First-principles data

With DFT-PBEsol, we obtain for Cd5ZnO6 (Amm2) a volume of the unit cell (24 atoms) of 348.4 Å³. With DFT-r2SCAN, we obtain for triclinic lithium magnesium gallium telluride (Li$_2$Mg$_5$Ga$_4$Te$_{12}$) (P1) a volume of the conventional unit cell (Z = 1) of 783.4 Å³ and a volume per atom of 34.06 Å³. With DFT-r2SCAN, we obtain for rhombohedral strontium tin antimonide (SrSn$_2$Sb$_2$) (R$\bar{3}$m) a volume of the unit cell (hexagonal axes) of 492.6 Å³ and a number of formula units Z of 3. Calculations on monoclinic Tl$_6$HgMoP$_8$O$_{16}$F$_{16}$ (C2/m) with r2SCAN+rVV10 yield a unit cell volume (Z = 2) of 1559 Å³.